First-principles data

MVS gives LiNiLa2Si4 in Amm2 a density of states within about 0.2 eV of the Fermi level of 0.274 states/eV per atom.

r2SCAN meta-GGA gives Ga5Ag2Mg4 in P2/m a shear modulus of 24.4 GPa, a Young's modulus of 64.8 GPa, a Poisson ratio of 0.33, a density of 5.49 g/cm³, a hydrostatic bulk modulus of 62.9 GPa and a universal anisotropy index of 0.34.